DFT results

La2Ba2O2S3 (C2/m, #12)
functional: GGA-PBEsol
remark: doubtful: it relaxed to a cell whose proportions differ from the given one's by over 8%
cell volume (Z = 2): 452.3 Å³

CsGeBr2Cl (Cm, #8)
functional: DFT-LDA
remark: doubtful
cell volume (10 atoms): 303.1 Å³

NbKS3 (Cmc2_1, #36)
functional: r²SCAN
unit cell volume (20 atoms): 558.8 Å³

MnCoPdCu (Pmm2)
functional: GGA-PBE
unit-cell volume: 52.61 Å³
number of formula units Z: 1

NiLa2LiO6 (R-3, #148)
functional: r²SCAN+U
volume of the unit cell (hexagonal axes): 333.0 Å³
number of atoms in the cell: 30

MoP2O8 (P2_12_12, #18)
functional: r²SCAN+rVV10
volume of the conventional unit cell (22 atoms): 272.4 Å³
volume per atom: 12.38 Å³

PtNa2Cl6 (P2_1/c, #14)
functional: r²SCAN+rVV10
unit-cell volume (Z = 2): 404.5 Å³
volume per atom: 22.47 Å³

Pb4Bi2S5Te2 (R-3m)
functional: rev-vdW-DF2
unit cell volume (hexagonal axes, Z = 3): 1111 Å³

rock-salt VN
functional: r²SCAN
volume of the conventional unit cell: 69.24 Å³
number of atoms in the cell: 8

ferroelectric Sn2P2S6
functional: GGA-PBE
volume of the unit cell: 507.2 Å³
number of atoms in the cell: 20
volume per atom: 25.36 Å³

Hg3STe2 (P1, #1)
functional: GGA-PBEsol
volume of the unit cell (12 atoms): 335.3 Å³

Zr2Li3Ga (Fmmm)
functional: MACE-MPA-0 (machine-learned potential)
cell volume V (48 atoms): 847.7 Å³
volume per atom: 17.66 Å³